We ran GGA-PBEsol on cubic TaNiCuAl (space group F-43m) and found that its lowest ω_opt(Γ) (< 0 if imaginary) is 147.2 cm⁻¹, its isotropically averaged linear thermal expansion coefficient (TEC) at room temperature is 9.709 ppm/K, its thermodynamic Grüneisen parameter γth at room temperature is 1.913, its heat capacity at constant pressure (300 K) is 95.96 J/(mol K) and its entropy at 298.15 K is 135.68 J/(mol K). We ran r²SCAN on MnCu5Au2 (space group I4/mmm) and found that its E_above_hull is 88 meV atom⁻¹, its cohesive energy per atom is 3.72 eV atom⁻¹, its DOS at the Fermi level is 0.31 per eV per atom, its bare Sommerfeld coefficient is 5.84 mJ/(mol K²), its D_calc is 11.81 g/cc and its energy of formation including the spin-orbit interaction is -0.032 eV atom⁻¹. When Nb2ZnIn (space group P4/mmm) is calculated with r²SCAN, the E_above_hull is 51 meV atom⁻¹, the cohesive energy per atom is 4.29 eV atom⁻¹, the DOS at the Fermi level is 0.36 per eV per atom, the bare Sommerfeld coefficient is 3.40 mJ/(mol K²) and the D_calc is 8.59 g/cc. When tetragonal CuCo2Al3 (space group I4/mmm) is calculated with PBEsol+DMFT, the Sommerfeld constant is 8.922 mJ/(mol K²). We ran r²SCAN on cubic V6RhSi (space group Pm-3) and found that its lowest ω_opt(Γ) (< 0 if imaginary) is 167.3 cm⁻¹, its isotropically averaged linear thermal expansion coefficient (TEC) at room temperature is 7.087 ppm/K, its thermodynamic Grüneisen parameter γth at room temperature is 1.591, its heat capacity at constant pressure (300 K) is 187.52 J/(mol K) and its entropy at 298.15 K is 205.44 J/(mol K). When barium tetragermanate-type BaSi4O9 (space group P321) is calculated with r²SCAN, quasi-harmonic to first order, at constant pressure, with the electrons' part, if any, the r2SCAN isobaric heat capacity at room temperature is 217 J/(mol K). We ran r²SCAN on tetragonal Nb2W3 (space group I4/mmm) and found that its E_above_hull is 8 meV atom⁻¹, its cohesive energy per atom is 7.41 eV atom⁻¹, its DOS at the Fermi level is 0.47 per eV per atom, its bare Sommerfeld coefficient is 5.55 mJ/(mol K²), its D_calc is 14.72 g/cc and its energy of formation including the spin-orbit interaction is -0.039 eV atom⁻¹. We ran PBEsol+DMFT on rhombohedral PtNi2Ge4 (space group R-3m) and found that its Sommerfeld constant is 6.048 mJ/(mol K²). When cubic W2Cu3Ga8 (space group I-43d) is calculated with r²SCAN, the E_above_hull is 0.0 meV atom⁻¹, the cohesive energy per atom is 3.99 eV atom⁻¹, the DOS at the Fermi level is 0.23 per eV per atom, the bare Sommerfeld coefficient is 7.2 mJ/(mol K²), the D_calc is 8.76 g/cc and the energy of formation including the spin-orbit interaction is -0.106 eV atom⁻¹. When rhombohedral Y3MnRh8 (space group R3m) is calculated with r²SCAN, the E_above_hull is 37 meV atom⁻¹, the cohesive energy per atom is 5.55 eV atom⁻¹, the DOS at the Fermi level is 0.57 per eV per atom, the bare Sommerfeld coefficient is 16.0 mJ/(mol K²) and the D_calc is 9.28 g/cc. When tetragonal La4FeRu3As4O4 (space group P-42m) is calculated with r²SCAN, the E_above_hull is 29 meV atom⁻¹, the cohesive energy per atom is 5.93 eV atom⁻¹, the DOS at the Fermi level is 0.16 per eV per atom, the bare Sommerfeld coefficient is 6.1 mJ/(mol K²) and the D_calc is 7.31 g/cc. When monoclinic NbVFe2Sb2 (space group Pm) is calculated with r²SCAN, the E_above_hull is 53 meV atom⁻¹, the cohesive energy per atom is 4.43 eV atom⁻¹, the DOS at the Fermi level is 0.011 per eV per atom, the bare Sommerfeld coefficient is 0.18 mJ/(mol K²), the D_calc is 8.20 g/cc and the energy of formation including the spin-orbit interaction is -0.173 eV atom⁻¹. When monoclinic La3Si2O (space group C2/c) is calculated with r²SCAN, the E_above_hull is 84 meV atom⁻¹, the cohesive energy per atom is 5.50 eV atom⁻¹, the DOS at the Fermi level is 0.55 per eV per atom, the bare Sommerfeld coefficient is 7.74 mJ/(mol K²) and the D_calc is 5.35 g/cc. When orthorhombic MoRu (space group Pmma) is calculated with GGA-PBEsol, the lowest ω_opt(Γ) (< 0 if imaginary) is 83.40 cm⁻¹, the isotropically averaged linear thermal expansion coefficient (TEC) at room temperature is 8.320 ppm/K, the thermodynamic Grüneisen parameter γth at room temperature is 2.664, the heat capacity at constant pressure (300 K) is 50.10 J/(mol K) and the entropy at 298.15 K is 70.06 J/(mol K). When rhombohedral AuScS2 (space group R-3m) is calculated with r²SCAN, harmonic, the high-to-low edge ratio of the lowest-lying vibrational band gap at the r2SCAN level (1 if no gap opens) is 1.08, the ZPVE (r²SCAN) is 37.5 meV atom⁻¹ and the r2SCAN vibrational entropy at 298 K is 134.8 J/(mol K). When tetragonal HfGeS (space group P4/nmm) is calculated with PET-OMAD-S (machine-learned potential), the entropy at 298.15 K is 90.75 J/(mol K). When monoclinic La3Co2Ge4 (space group C2/m) is calculated with r²SCAN, the E_above_hull is 34 meV atom⁻¹, the cohesive energy per atom is 4.77 eV atom⁻¹, the DOS at the Fermi level is 0.52 per eV per atom, the bare Sommerfeld coefficient is 11.07 mJ/(mol K²) and the D_calc is 7.06 g/cc. When Li2PdH5 (space group Cmcm) is calculated with r²SCAN, the E_above_hull is 51 meV atom⁻¹, the cohesive energy per atom is 2.63 eV atom⁻¹, the DOS at the Fermi level is 0.04 per eV per atom, the bare Sommerfeld coefficient is 0.72 mJ/(mol K²) and the D_calc is 2.87 g/cc. We ran r²SCAN, harmonic, at constant volume on orthorhombic Pd3Sn2P (space group Cmc21) and found that its lattice specific heat at 298 K in the harmonic approximation (r2SCAN) is 142.8 J/(mol K). We ran r²SCAN on Na3RuO4 (space group C2/m) and found that its phonon contribution to the entropy (T = 50 K) is 8.0 J/(mol K), its phonon contribution to the entropy (T = 100 K) is 36.0 J/(mol K), its phonon contribution to the entropy (T = 200 K) is 103.2 J/(mol K), its phonon contribution to the entropy (T = 298 K) is 160.8 J/(mol K), its phonon contribution to the entropy (T = 600 K) is 284.0 J/(mol K) and its phonon contribution to the entropy (T = 1000 K) is 382.4 J/(mol K). We ran PBEsol+DMFT on rhombohedral VMo2CrO6 (space group R3) and found that its Sommerfeld constant is 15.67 mJ/(mol K²). We ran r²SCAN on the CuSn-based alloy with site fractions of 2/10 Zn on the Cu sublattice and 5/10 In on the Sn sublattice and found that its excess volume relative to the pure elements is -2.78 %, its formation energy relative to the pure elements is -0.0346 eV/atom and its ΔE vs. competing phases is 0.017 eV/atom. When tetragonal TiTaMn2Rh2Al2 (space group P-4m2) is calculated with r²SCAN, the E_above_hull is 83 meV atom⁻¹, the cohesive energy per atom is 5.23 eV atom⁻¹, the DOS at the Fermi level is 0.05 per eV per atom, the bare Sommerfeld coefficient is 0.88 mJ/(mol K²), the D_calc is 9.07 g/cc and the energy of formation including the spin-orbit interaction is -0.587 eV atom⁻¹. When NaBa3RuO6 (space group R-3c) is calculated with r²SCAN, the constant-volume heat capacity at 50 K is 52 J/(mol K), the constant-volume heat capacity at 100 K is 119 J/(mol K), the constant-volume heat capacity at 200 K is 199 J/(mol K), the constant-volume heat capacity at 298 K is 233 J/(mol K), the constant-volume heat capacity at 600 K is 263 J/(mol K) and the constant-volume heat capacity at 1000 K is 270 J/(mol K). We ran r²SCAN on orthorhombic Ti2CoNi5 (space group Pbam) and found that its E_above_hull is 25 meV atom⁻¹, its cohesive energy per atom is 5.07 eV atom⁻¹, its DOS at the Fermi level is 0.43 per eV per atom, its bare Sommerfeld coefficient is 8.08 mJ/(mol K²) and its D_calc is 8.18 g/cc. We ran PBEsol+DMFT on D019 MoCo3 and found that its Sommerfeld constant is 17.748 mJ/(mol K²). We ran GGA-PBEsol on tetragonal Sc2Y (space group I4/mmm) and found that its lowest ω_opt(Γ) (< 0 if imaginary) is 123.2 cm⁻¹, its isotropically averaged linear thermal expansion coefficient (TEC) at room temperature is 10.85 ppm/K, its thermodynamic Grüneisen parameter γth at room temperature is 0.988, its heat capacity at constant pressure (300 K) is 76.53 J/(mol K) and its entropy at 298.15 K is 117.33 J/(mol K). We ran a learned potential, harmonic, at constant volume, without any electrons' part, on a structure that the potential relaxed and DFT didn't on cubic La3GaO (space group Pm-3m) and found that its MLIP harmonic CV(298 K) is 117.0 J/(mol K). We ran r²SCAN on orthorhombic Hf3Co (space group Imm2) and found that its E_above_hull is 116 meV atom⁻¹, its cohesive energy per atom is 6.04 eV atom⁻¹, its DOS at the Fermi level is 0.80 per eV per atom, its bare Sommerfeld coefficient is 7.52 mJ/(mol K²), its D_calc is 12.82 g/cc and its energy of formation including the spin-orbit interaction is -0.095 eV atom⁻¹. When La2AuSi2 (space group C2/m) is calculated with r²SCAN, the E_above_hull is 29 meV atom⁻¹, the cohesive energy per atom is 4.98 eV atom⁻¹, the DOS at the Fermi level is 0.47 per eV per atom, the bare Sommerfeld coefficient is 5.50 mJ/(mol K²), the D_calc is 7.22 g/cc and the energy of formation including the spin-orbit interaction is -0.876 eV atom⁻¹. When tetragonal ScZr2Sb2 (space group P4/mbm) is calculated with r²SCAN, the E_above_hull is 83 meV atom⁻¹, the cohesive energy per atom is 4.91 eV atom⁻¹, the DOS at the Fermi level is 0.51 per eV per atom, the bare Sommerfeld coefficient is 6.00 mJ/(mol K²), the D_calc is 6.80 g/cc and the energy of formation including the spin-orbit interaction is -0.812 eV atom⁻¹. When tetragonal Sc4RuPt3 (space group I4/mmm) is calculated with r²SCAN, the E_above_hull is 15 meV atom⁻¹, the cohesive energy per atom is 6.10 eV atom⁻¹, the DOS at the Fermi level is 0.42 per eV per atom, the bare Sommerfeld coefficient is 7.92 mJ/(mol K²), the D_calc is 10.4 g/cc and the energy of formation including the spin-orbit interaction is -1.148 eV atom⁻¹.